Simulation summary

Crystal	Symmetry	Case	Method	Remark	Result
Al₂HfO₅	Cmcm	-	DFT-r2SCAN	-	absolute value of the nuclear quadrupole coupling constant of hafnium 484 MHz; highest NQR transition frequency for Hf 102 MHz
Ca₂Ni₂P	C2/c	-	DFT-r2SCAN	-	reflectance at 450 nm 42 %; reflectance at 550 nm 49 %; reflectance at 633 nm 50 %; reflectance at 650 nm 50 %
MgSnSb	Cm	-	r2SCAN+rVV10	-	closest Mg–Sb contact distance 2.79 Å; closest Sn–Sb contact distance 2.82 Å
AgGaSiSe4	I-4	Ga on Ag's site	r2SCAN+rVV10 with HSE06 band edges	further charges may be stable	(+/2+) level relative to the valence band maximum 1.29 eV; (+/2+) level's depth below the conduction band minimum 1.35 eV; (0/+) level relative to the valence band maximum 1.44 eV; (0/+) level's depth below the conduction band minimum 1.20 eV